First-principles data

compound, space group, system, functional, result
Sc₅MgAu₆, "Immm, No. 71", -, r2SCAN, "Sc 3d electron count per atom (filled states) 1.9; scandium 3d band centre (filled states only, Fermi level at zero) -2.51 eV; Au 5d electron count per atom (filled states) 9.6; gold 5d band centre (filled states only, Fermi level at zero) -5.21 eV"
BiCoSeO₆, "P-31c, No. 163", temperature: 600 K, r2SCAN+U, phonon frequency at 50% of cumulative κ_lat (grain size 100 nm) 128 cm-1; phonon frequency at 90% of cumulative κ_lat (grain size 100 nm) 378 cm-1